| Compound | Symmetry | Functional | Remark | Result |
|---|---|---|---|---|
| orthorhombic Mn₂Fe₄CoNi₂Pd₃ | Pmm2, #25 | r²SCAN | doubtful: it relaxed to a cell whose proportions differ from the given one's by over 8% | unit-cell volume 156.3 Å³; number of formula units Z 1; volume per atom 13.03 Å³ |
| cubic Ti₃Sn | Pm3̄m, #221 | r²SCAN | - | unit-cell volume (4 atoms) 71.65 Å³ |
| Cs2Sr2BiSb | P4mm | r2SCAN+rVV10 | - | unit-cell volume 288.8 Å³; number of formula units Z 1 |
| monoclinic Cu₃AgGa₂Al₂Te₈ | C2, #5 | HSE | - | unit-cell volume 909.0 Å³; number of formula units Z 2 |
| tetragonal Fe₅Ni | P4/mmm, #123 | r²SCAN | not the ground state | unit-cell volume 70.46 Å³; number of atoms in the cell 6 |
| monoclinic Mg₂Pd₂Al | C2/m, #12 | GGA-PBEsol | - | unit-cell volume (Z = 2) 171.8 Å³ |
| trigonal Fe₂Os(CN)₆ | P3̄1m, #162 | r²SCAN | - | unit-cell volume (15 atoms) 204.8 Å³; volume per atom 13.65 Å³ |
| rhombohedral SrPd₂In | R3̄m, #166 | GGA-PBEsol | - | unit-cell volume (hexagonal axes) 279.5 Å³; number of atoms in the cell 12; volume per atom 23.29 Å³ |
| VS | Cmcm | GGA-PBEsol | - | unit-cell volume 102.3 Å³; number of formula units Z 4; volume per atom 12.79 Å³ |
| zinc oxide | - | GGA-PBE | - | unit-cell volume (Z = 2) 49.64 Å³; volume per atom 12.41 Å³ |
| monoclinic Ag₃Mg₂TaO₆ | C2/m, #12 | r²SCAN | - | unit-cell volume 307.7 Å³; number of atoms in the cell 24; volume per atom 12.82 Å³ |
| cubic perovskite AlBiO₃ | Pm3̄m, #221 | SCAN+rVV10 | - | unit-cell volume (5 atoms) 52.64 Å³; volume per atom 10.53 Å³ |
| monoclinic Hf₂S₂SeTe | Pm, #6 | PBE+D3(BJ) | - | unit-cell volume 289.1 Å³; number of formula units Z 2 |
| monoclinic CsRbGe₂F₆ | Pm, #6 | GGA-PBEsol | - | unit-cell volume 210.5 Å³; number of formula units Z 1 |
| orthorhombic ScIn₃F₆ | Fmmm, #69 | r²SCAN | - | unit-cell volume (40 atoms) 760.4 Å³ |
| orthorhombic Mo₃RuCN | Imm2, #44 | r²SCAN | - | unit-cell volume (Z = 2) 144.3 Å³ |
| tetragonal BaSr₂Ti₃O₉ | P4/mmm, #123 | MACE-MPA-0+D3(BJ) (machine-learned potential) | - | unit-cell volume (Z = 1) 184.5 Å³ |
| trigonal GaAl₄BAs₆ | P3m1, #156 | revPBE0 | - | unit-cell volume (12 atoms) 258.6 Å³; volume per atom 21.55 Å³ |
| Pt5B2 | C2/c | r²SCAN | - | unit-cell volume (Z = 4) 375.8 Å³ |
| stannite-type Cu₂CdSiTe₄ | - | PBEsol+D3(BJ) | - | unit-cell volume 420.0 Å³; number of atoms in the cell 16 |
| tetragonal Hg₂ZnS₂Se | I4̄m2, #119 | Stillinger-Weber (force field) | - | unit-cell volume (Z = 2) 288.9 Å³ |
| MgGeO3 | P63/mmc | r²SCAN | - | unit-cell volume 104.0 Å³; number of formula units Z 2 |
| tetragonal Sc₃RuPt₂ | P4/mmm, #123 | PET-OMat-S (machine-learned potential) | - | unit-cell volume (6 atoms) 104.7 Å³; volume per atom 17.45 Å³ |
| CePuN2 | R-3m | r²SCAN | - | unit-cell volume (hexagonal axes) 188.5 Å³; number of atoms in the cell 12; volume per atom 15.71 Å³ |